At the r²SCAN+rVV10 shifted to the HSE06 gap level, LaPuO₂Br₂ (P4mm) shows a n_⊥c (λ = 589 nm) of 2.12 and an index of refraction along c at a wavelength of 589 nm of 2.05.